Cd$_3$CaO$_4$ (Pmmm) was studied in HSEsol, where its cell volume V equals 102.1 Å³ and its number of atoms in the cell equals 8.
Within PBE, rock-salt AgF (Fm$\bar{3}$m) is found to have a cell volume V of 126.8 Å³ and a number of formula units Z of 4.
AuCdCsS$_2$ (Cmme) was studied in PBEsol, where its cell volume V (20 atoms) equals 549.8 Å³.
WSi$_4$C$_5$ (P3m1) was studied in PBEsol, where its cell volume V equals 108.1 Å³ and its number of atoms in the cell equals 10.